First-principles data

- cubic CaZrO3 (Pm-3m): PET-OMATPES (a learned potential that was trained on r2SCAN), at its own relaxed structure and not DFT's volume of the conventional unit cell 69.55 Å³, number of formula units Z 1
- V3Al2FeO12 (C2/m): r2SCAN+U cell volume (Z = 4) 791.3 Å³
- Bi2AlY5 (Pbam): r2SCAN+rVV10 conventional cell volume (Z = 2) 460.2 Å³
- WI4Br2 (C2/m): rev-vdW-DF2 cell volume V (Z = 2) 472.4 Å³
- monoclinic YNa3Cl6 (P21/c): r2SCAN+rVV10 unit cell volume (20 atoms) 486.4 Å³
- HgMg2O3 (C2/m): r2SCAN+D3(BJ)-ATM unit-cell volume 140.1 Å³, number of atoms in the cell 12, volume per atom 11.67 Å³
- TaRuC2 (P4/mmm): DFT (PBE) unit cell volume (Z = 1) 42.88 Å³
- AuAgMg2 (Fm-3m): EAM (force field) unit cell volume 309.9 Å³, number of formula units Z 4
- NiPd2Ag2 (P2/m): HSE06 hybrid DFT (remark: doubtful) conventional cell volume 155.0 Å³, number of formula units Z 2, volume per atom 15.50 Å³
- YHf2C3 (P-3m1): r2SCAN meta-GGA volume of the unit cell 81.49 Å³, number of formula units Z 1
- B4N2AsSb (P-4m2): DFT (PBEsol) unit-cell volume 82.44 Å³, number of atoms in the cell 8
- SbRuF6 (R-3): PET-OMat-S (machine-learned potential) conventional cell volume (hexagonal axes) 388.4 Å³, number of formula units Z 3